Within DFT-r2SCAN, Rh4Ca2GeSb3 (#115) is found to have a C_abs/V of a small sphere in water (400–700 nm) of 28 μm²/μm³ and a C_abs/V of a small sphere in water (700–1350 nm) of 6.0 μm²/μm³.